Calculated properties

Calculations on BaMo6S8 (space group R-3) with r2SCAN yield a mean Bader basin volume (Ba) of 25.9 Å³, a mean Bader basin volume (Mo) of 13.4 Å³ and a mean Bader basin volume (S) of 24.4 Å³.

With r2SCAN+U, we obtain for Li3NiIn2O6 (space group C2/m) a mean Bader basin volume (Li) of 3.1 Å³, a mean Bader basin volume (Ni) of 7.7 Å³, a mean Bader basin volume (In) of 11.3 Å³ and a mean Bader basin volume (O) of 13.5 Å³.

With r2SCAN+U, we obtain for CeH2CP2O6 (space group C2/m, no. 12) a mean Bader basin volume (Ce) of 15.2 Å³, a mean Bader basin volume (H) of 5.7 Å³, a mean Bader basin volume (C) of 12.9 Å³, a mean Bader basin volume (P) of 3.5 Å³ and a mean Bader basin volume (O) of 15.7 Å³.

With r2SCAN+rVV10, we obtain for K2TlInI4 (space group P2/m, no. 10) a mean Bader basin volume (K) of 22.8 Å³, a mean Bader basin volume (Tl) of 34.1 Å³, a mean Bader basin volume (In) of 33.2 Å³ and a mean Bader basin volume (I) of 56.8 Å³.

With r2SCAN, we obtain for Rh6CuZn (space group C2/m, no. 12) a mean Bader basin volume (Rh) of 14.5 Å³, a mean Bader basin volume (Cu) of 10.4 Å³ and a mean Bader basin volume (Zn) of 10.2 Å³.

With r2SCAN, we obtain for YbCo3P2 (space group Pmmn, no. 59) a mean Bader basin volume (Yb) of 13.3 Å³, a mean Bader basin volume (Co) of 11.1 Å³ and a mean Bader basin volume (P) of 14.9 Å³.

Calculations on LiSb4F13 (space group I-4) with r2SCAN yield a mean Bader basin volume (Li) of 4.1 Å³, a mean Bader basin volume (Sb) of 17.2 Å³ and a mean Bader basin volume (F) of 14.7 Å³.

With r2SCAN+U, we obtain for NaCrV2O7 (space group C2, no. 5) a mean Bader basin volume (Na) of 8.3 Å³, a mean Bader basin volume (Cr) of 7.8 Å³, a mean Bader basin volume (V) of 7.4 Å³ and a mean Bader basin volume (O) of 15.1 Å³.

With r2SCAN, we obtain for Ca2CeTaN4 (space group P2/m, no. 10) a mean Bader basin volume (Ca) of 12.0 Å³, a mean Bader basin volume (Ce) of 16.3 Å³, a mean Bader basin volume (Ta) of 11.1 Å³ and a mean Bader basin volume (N) of 14.7 Å³.

With r2SCAN, we obtain for Mg7In (space group I4/mmm, no. 139) a mean Bader basin volume (Mg) of 17.7 Å³ and a mean Bader basin volume (In) of 56.0 Å³.

With r2SCAN, we obtain for GdNiGe3 (space group Cmmm, no. 65) a mean Bader basin volume (Gd) of 17.5 Å³, a mean Bader basin volume (Ni) of 14.1 Å³ and a mean Bader basin volume (Ge) of 19.6 Å³.

With r2SCAN, we obtain for TiPd8In2 (space group C2/m, no. 12) a mean Bader basin volume (Ti) of 9.8 Å³, a mean Bader basin volume (Pd) of 16.7 Å³ and a mean Bader basin volume (In) of 15.1 Å³.